Calculated properties

Compound & Symmetry & Method & Remark & Elastic constant (C11) [GPa] & Elastic constant (C12) [GPa] & Elastic constant (C13) [GPa] & Elastic constant (C33) [GPa] & Elastic constant (C44) [GPa] & Elastic constant (C66) [GPa] \\
\hline
LaPd₂Ga₂ intermetallic & P4/nmm, No. 129 & r²SCAN & elastically unstable & 152 & 66.5 & 100 & 130 & 24.5 & -4.1 \\